Compound	Symmetry	System	Theory	Result
AlB2-type ScB<sub>2</sub>	P6/mmm	(10-10) in-plane biaxial strain of +0.8%	CHGNet 0.3.0 (machine-learned potential)	lowest q = 0 optical phonon frequency ν<sub>opt</sub> (minus sign if imaginary) 286.9 cm^-1
AgInSn	R3m	-	PET-MAD-S 1.6 (machine-learned potential)	lowest q = 0 optical phonon frequency ν<sub>opt</sub> (minus sign if imaginary) 28.77 cm^-1
TiRuCN	P3m1	-	MACE-MPA-0 (machine-learned potential)	lowest q = 0 optical phonon frequency ν<sub>opt</sub> (minus sign if imaginary) -46.84 cm^-1
Al<sub>2</sub>O<sub>3</sub>	R3m	(0001) in-plane biaxial strain of -0.75%	PBEsol	lowest q = 0 optical phonon frequency ν<sub>opt</sub> (minus sign if imaginary) 226.1 cm^-1
alpha-MoB<sub>2</sub>	P6/mmm	under 5 GPa	PBEsol	lowest q = 0 optical phonon frequency ν<sub>opt</sub> (minus sign if imaginary) 306.1 cm^-1
TaSiC<sub>2</sub>	R3m	-	r2SCAN	lowest q = 0 optical phonon frequency ν<sub>opt</sub> (minus sign if imaginary) 152.6 cm^-1
Ga3AlN4	P3m1	-	PBEsol	lowest q = 0 optical phonon frequency ν<sub>opt</sub> (minus sign if imaginary) 107.2 cm^-1; orientation-averaged phonon thermal conductivity at 300 K 152.2 W/mK; lattice contribution to the thermal conductivity normal to the c axis at 300 K 173.8 W/mK; c-axis lattice thermal conductivity at 300 K 108.8 W/mK; lattice thermal conductivity (κ<sub>xx</sub> + κ<sub>yy</sub> + κ<sub>zz</sub>)/3 at 300 K with one isotope per element 167.5 W/mK
TaVN<sub>2</sub>	Pmm2	-	PBEsol	lowest q = 0 optical phonon frequency ν<sub>opt</sub> (minus sign if imaginary) 244.4 cm^-1
HfMoCP	P3m1	-	PET-OMAD-S (machine-learned potential)	lowest q = 0 optical phonon frequency ν<sub>opt</sub> (minus sign if imaginary) 144.1 cm^-1
rock salt TiC	-	(110) in-plane biaxial strain of -0.8%	GFN1-xTB (tight binding)	lowest q = 0 optical phonon frequency ν<sub>opt</sub> (minus sign if imaginary) 381.1 cm^-1
Ti<sub>2</sub>PtAl	I4/mmm	-	PET-OMat-S (machine-learned potential)	lowest q = 0 optical phonon frequency ν<sub>opt</sub> (minus sign if imaginary) 123.4 cm^-1
WTaCSi	P3m1	-	r2SCAN	lowest q = 0 optical phonon frequency ν<sub>opt</sub> (minus sign if imaginary) 134.0 cm^-1
MgBe2N2	P-3m1	at 3 GPa	PBEsol	lowest q = 0 optical phonon frequency ν<sub>opt</sub> (minus sign if imaginary) 336.0 cm^-1; orientation-averaged phonon thermal conductivity at 300 K 45.28 W/mK; lattice contribution to the thermal conductivity normal to the c axis at 300 K 52.43 W/mK; c-axis lattice thermal conductivity at 300 K 31.00 W/mK; lattice thermal conductivity (κ<sub>xx</sub> + κ<sub>yy</sub> + κ<sub>zz</sub>)/3 at 300 K with one isotope per element 47.73 W/mK
wurtzite ZnS	-	[0001] axis strained uniaxially by +0.5%	PBEsol	lowest q = 0 optical phonon frequency ν<sub>opt</sub> (minus sign if imaginary) 68.94 cm^-1
fluorite CdF2	Fm-3m	+1.6% biaxial strain in the (001) plane	PBEsol	lowest q = 0 optical phonon frequency ν<sub>opt</sub> (minus sign if imaginary) 201.1 cm^-1
CdBeSeTe	P3m1	-	PBEsol	lowest q = 0 optical phonon frequency ν<sub>opt</sub> (minus sign if imaginary) 45.10 cm^-1